We ran DFT-LDA on Ga2S2Te (space group No. 109) and found that its volume of the conventional unit cell is 488.1 Å³ and its number of formula units Z is 4. We ran PET-MAD-S 1.6 (machine-learned potential) on TiSnTe4 (space group No. 17) and found that its unit-cell volume (12 atoms) is 373.7 Å³ and its volume per atom is 31.14 Å³. We ran r²SCAN+D3 on cubic Laves phase LuAl2 and found that its unit cell volume is 449.8 Å³ and its number of formula units Z is 8. When Sc2BiSbO6 (space group No. 146) is calculated with r2SCAN meta-GGA, the unit cell volume (hexagonal axes, Z = 3) is 435.5 Å³. We ran r2SCAN meta-GGA on laitakarite (Bi4Se3) (space group R-3m) and found that its cell volume (hexagonal axes) is 665.9 Å³, its number of atoms in the cell is 21 and its volume per atom is 31.71 Å³. When ScCr3As3 (space group No. 12) is calculated with r²SCAN+rVV10, the volume of the unit cell (Z = 12) is 1447 Å³. We ran DFT (PBEsol) on MoHfS4 (space group Cmmm) and found that its conventional cell volume is 240.7 Å³ and its number of formula units Z is 2. When Li2HgBr4 (space group No. 40) is calculated with r2SCAN meta-GGA, the unit cell volume (28 atoms) is 805.5 Å³. We ran HSE06 hybrid DFT on AgInSe2 (space group No. 166) and found that its unit cell volume (hexagonal axes) is 272.3 Å³, its number of formula units Z is 3 and its volume per atom is 22.69 Å³. We ran MACE-MPA-0 (machine-learned potential) on Ru6PtNi (space group P-6m2) and found that its cell volume (Z = 1) is 109.4 Å³. We ran r2SCAN meta-GGA on K2NiAs2 (space group No. 63) and found that its volume of the conventional unit cell is 526.4 Å³ and its number of atoms in the cell is 20. We ran r2SCAN meta-GGA on Ba2Ca2Cd2AsPBi2 (space group No. 8) and found that its conventional cell volume is 626.6 Å³ and its number of formula units Z is 2. We ran r2SCAN meta-GGA on wurtzite BP and found that its volume of the conventional unit cell (Z = 2) is 46.55 Å³ and its volume per atom is 11.64 Å³. We ran DFT (PBEsol) on MgGa2O4 (space group Cmce) and found that its conventional cell volume (Z = 4) is 304.8 Å³ and its volume per atom is 10.89 Å³. When Ni5PdSbTe2 (space group No. 107) is calculated with r2SCAN meta-GGA, the unit cell volume is 291.1 Å³ and the number of atoms in the cell is 18. We ran r²SCAN+U on NaLiUBr6 (space group No. 163) and found that its cell volume (Z = 2) is 563.9 Å³. We ran GFN1-xTB (tight binding) on SiC (space group No. 44) and found that its volume of the unit cell (Z = 6) is 138.0 Å³. We ran DFT (PBEsol) on HgZnTe2 (space group No. 160) and found that its volume of the conventional unit cell (hexagonal axes) is 374.2 Å³ and its number of atoms in the cell is 12. When Y3GaN (space group Pm-3m) is calculated with DFT (PBEsol), the volume of the conventional unit cell (5 atoms) is 103.4 Å³. We ran Tersoff (force field) on wurtzite SiGe and found that its unit-cell volume (4 atoms) is 85.09 Å³. When InGa2Al3Sb6 (space group No. 8) is calculated with DFT (PBEsol), the unit cell volume is 717.8 Å³ and the number of formula units Z is 2. When Li3Ni4MnO8 (space group No. 139) is calculated with r2SCAN meta-GGA, the unit cell volume is 269.8 Å³ and the number of atoms in the cell is 32. When HfTiN2 (space group No. 129) is calculated with PET-OMAD-S (machine-learned potential), the volume of the unit cell is 83.89 Å³, the number of atoms in the cell is 8 and the volume per atom is 10.49 Å³. We ran r2SCAN meta-GGA on PuPt2Si2 (space group No. 129) and found that its unit cell volume is 174.9 Å³, its number of atoms in the cell is 10 and its volume per atom is 17.49 Å³. We ran r²SCAN+D4 on Bi2As2O5S (space group No. 2) and found that its volume of the unit cell (Z = 2) is 340.2 Å³ and its volume per atom is 17.01 Å³. We ran r2SCAN meta-GGA on In3Al2As3P2 (space group No. 8) and found that its volume of the unit cell is 499.6 Å³ and its number of atoms in the cell is 20. We ran DFT (PBEsol) on SrPdAuAsSb (space group P4/nmm) and found that its volume of the unit cell is 223.3 Å³ and its number of formula units Z is 2. When Zn2Al3GaTe8 (space group No. 5) is calculated with DFT (PBEsol), the cell volume is 834.9 Å³ and the number of atoms in the cell is 28. We ran r²SCAN+U on Y2CuO4 (space group No. 139) and found that its cell volume V is 172.3 Å³ and its number of atoms in the cell is 14. We ran DFT-LDA on AuSbTe2 (space group R3m) and found that its volume of the unit cell (hexagonal axes, 12 atoms) is 314.9 Å³. We ran r2SCAN meta-GGA on NdAg5As2 (space group No. 129) and found that its conventional cell volume (16 atoms) is 312.6 Å³ and its volume per atom is 19.54 Å³. When Mg3Zn5O8 (space group P3m1) is calculated with r²SCAN+rVV10, the unit cell volume is 187.4 Å³ and the number of atoms in the cell is 16.